DFT results

| crystal | space group | theory | bulk modulus B [GPa] |
|---|---|---|---|
| La$_4$Y$_{11}$S$_{22}$ | C2/m | r2SCAN | 75 |